Simulation summary

LaGaSe2 (Pm), temperature: 600, bands: hse06, doping: 19; Boltzmann transport at a constant relaxation time (r2SCAN's bands fitted to HSE06's, with spin-orbit coupling); CRTA Seebeck coefficient α at 600 K for 10¹⁹ cm⁻³ electron doping -337 μV/K; electron conductivity effective mass at 600 K and a carrier concentration of 10¹⁹ cm⁻³ 0.48 m_e; Fermi surface complexity factor at an electron concentration of 10¹⁹ cm⁻³ and 600 K 1.7; maximum n-type power factor at 600 K (τ = 10 fs) 13.0 μW/(cm K²); maximum n-type power factor along the best axis at 600 K (τ = 10 fs) 20.3 μW/(cm K²); n-type power factor anisotropy at 600 K (best-axis peak over worst-axis value at the same doping) 7.5